Calculated properties

compound & space group & system & functional & remark & result \\
\hline
rhombohedral SrZrN$_2$ (10-14)/cubic GeTe (110) heterointerface & - & - & r²SCAN+rVV10 with HSE06 band edges & - & ΔE$_v$ (SrZrN$_2$ relative to GeTe) -1.26 eV; ΔE$_c$ (SrZrN$_2$ relative to GeTe) -0.40 eV \\
Ba2SnBiAs & P21/m & at 300 K & r²SCAN+rVV10 & - & frequency at 50% cumulative lattice thermal conductivity 20 1/cm; frequency at 90% cumulative lattice thermal conductivity 81 1/cm \\
SmMnSi & P4/nmm, tetragonal & - & DFT-r2SCAN & - & solar absorptance at zero transmittance 50 %; daylight transmittance of a 10 nm film 26 %; bandwidth of hyperbolic dispersion 0.00 eV; absorptive part ε$_2$ of the interband dielectric function averaged from 800 to 2500 nm 25 \\
CuGa$_2$PSeS & C222$_1$, orthorhombic & - & r²SCAN+D3(BJ)-ATM & - & E$_f$ -0.60 eV atom⁻¹ \\
CeRh2 & Fd-3m & - & DFT-r2SCAN & - & number of 5d electrons per cerium atom in filled states 2.3; centroid of the occupied Ce 5d PDOS (E$_F$ = 0) -2.78 eV; number of 4f electrons per cerium atom in filled states 1.2; centroid of the occupied Ce 4f PDOS (E$_F$ = 0) -0.64 eV; number of 4d electrons per rhodium atom in filled states 8.2; centroid of the occupied Rh 4d PDOS (E$_F$ = 0) -2.61 eV \\
Ba2MnP2O8 & C2/m & -1.6% biaxial strain in the (001) plane & HISS & - & electron effective mass 0.83 mₑ \\
MgHf$_3$N & Cmcm, orthorhombic & - & DFT-r2SCAN & - & absorptive part ε$_2$ of the interband dielectric function averaged from 800 to 2500 nm 25 \\
Mg3Te2Se & Cc & (010) surface, ending in Mg over MgTeSe & r²SCAN+rVV10 & - & γ$_{surf}$ 0.53 J m-2 \\
TbMnGe & Pnma, orthorhombic & - & DFT-r2SCAN & - & elastic constant C$_{11}$ 174 GPa; elastic constant C$_{12}$ 45.1 GPa; elastic constant C$_{13}$ 41.5 GPa; elastic constant C$_{22}$ 162 GPa; elastic constant C$_{23}$ 58.1 GPa; elastic constant C$_{33}$ 122 GPa \\
Ni$_2$SbTe$_2$ & P6$_3$/mmc, hexagonal & - & DFT-r2SCAN & - & superconducting Tc (mu* = 0.10) 0.00 K; superconducting Tc (mu* = 0.16) 0.00 K \\
ordered Bi$_2$Te$_{0.5}$S$_{2.5}$ & C2/m, monoclinic & - & r²SCAN+SOC & The undoped crystal's own electrons and holes change the coefficient by 10 μV/K or more up to 10¹⁸ per cm³ at 300 K, up to 10²⁰ at 600 K and up to 10²⁰ at 900 K, and the second set's often at heavier doping and lower temperature too. Those values, of which some even have their sign reversed, hang on the gap, and on giving electrons and holes the same relaxation time. r2SCAN usually makes a gap too narrow. HSE06 gives these bands a gap of 0.33 eV & undoped conductivity-to-relaxation-time ratio in the third most conductive principal direction at 300 K 0.038 ×10¹⁸ per Ω m s; undoped conductivity-to-relaxation-time ratio in the third most conductive principal direction at 600 K 0.74 ×10¹⁸ per Ω m s; undoped conductivity-to-relaxation-time ratio in the third most conductive principal direction at 900 K 2.1 ×10¹⁸ per Ω m s \\
Sc$_2$Al & P6$_3$/mmc, hexagonal & - & DFT-r2SCAN & - & theoretical density 3.04 g/cm^3; E$_{hull}$ (compound itself excluded from the hull) -20 meV atom⁻¹; E$_{coh}$ per atom 4.26 eV atom⁻¹; electronic DOS g(E$_F$) 0.90 per eV per atom \\
KAsF6 & R-3 & +3% uniaxial strain along [0001], other dimensions held & HSE06+BSE & - & binding energy of the lowest Q = 0 exciton 3.657 eV; optical gap (lowest bright exciton) 5.676 eV; index of refraction at 589 nm (excitons included) 1.467 \\
RbGa$_7$ & R-3m, rhombohedral & - & DFT-r2SCAN & - & bulk resistivity times mean free path along the axis where the product is largest 248 ×10⁻¹⁶ Ω m² \\
CaAu$_4$Al$_2$ & I4/mmm, tetragonal & - & DFT-r2SCAN & - & bulk elastic modulus 115 GPa \\
Nb$_3$Te & Pm-3n, cubic & - & DFT-r2SCAN & - & Nb 4d projected DOS at the Fermi level (states/eV per Nb atom) 0.58; Te 5s projected DOS at the Fermi level (states/eV per Te atom) 0.040; Te 5p projected DOS at the Fermi level (states/eV per Te atom) 0.087 \\